DFT results

1. Y<sub>2</sub>Zr<sub>2</sub>PbSb (space group Imma): optB88-vdW (remark: doubtful: it includes the strain energy of another functional's geometry) E<sub>f</sub> -0.64 eV/atom
2. Tm<sub>2</sub>GaAs<sub>2</sub> (space group P4/nmm), no spin: r2SCAN meta-GGA E<sub>f</sub> -1.34 eV/atom
3. Co<sub>8</sub>RuS<sub>8</sub> (space group Fm-3m): r2SCAN meta-GGA average frequency weighted by the Co partial VDOS 238 cm⁻¹, average frequency weighted by the Ru partial VDOS 190 cm⁻¹, average frequency weighted by the S partial VDOS 331 cm⁻¹
4. dicobalt arsenide (Co<sub>2</sub>As) (space group P-62m): r2SCAN meta-GGA magnetization M 0.37 μB/atom
5. ScSe<sub>2</sub> (space group C2/m): r²SCAN + SOC (remark: The undoped crystal's own electrons and holes change the coefficient by 10 μV/K or more up to 10¹⁹ per cm³ at 600 K and up to 10¹⁹ at 900 K, and the second set's often at heavier doping and lower temperature too. Those values hang on the gap, and on giving electrons and holes the same relaxation time. r2SCAN usually makes a gap too narrow. HSE06 gives these bands a gap of 0.87 eV) Seebeck coefficient S of the undoped material at 300 K 50 uV/K, Seebeck coefficient S of the undoped material at 600 K 20 uV/K, Seebeck coefficient S of the undoped material at 900 K -2 uV/K
6. calcium zinc oxysulfide (CaZnOS) (space group P6<sub>3</sub>mc), Eu-on-Ca substitution, in the growth that favours it most: r²SCAN with HSE06 band edges energy of defect formation with the Fermi level at the gap centre 0.03 eV
7. V<sub>3</sub>CrB<sub>4</sub> (space group Pmm2): r2SCAN meta-GGA E<sub>f</sub> -0.79 eV/atom
8. BaFeCoP<sub>2</sub> (space group I-4m2): r2SCAN meta-GGA magnetization M 0.00 μB/atom
9. Pt<sub>6</sub>AlSn (space group P4/mmm): r2SCAN meta-GGA DOS(E<sub>F</sub>) 0.48 per eV per atom
10. YAsSe (space group I4/mmm): r2SCAN meta-GGA real part of the dielectric constant at a wavelength of 633 nm -0.44, imaginary permittivity ε″ at 633 nm 4.5
11. Bi<sub>6</sub>Hf<sub>9</sub>Te<sub>16</sub> (space group P3): r²SCAN+rVV10 E<sub>f</sub> -0.72 eV/atom
12. MgSb<sub>2</sub> (space group Immm): r²SCAN+rVV10 average Mg Bader charge 1.53 e, average Sb Bader charge -0.77 e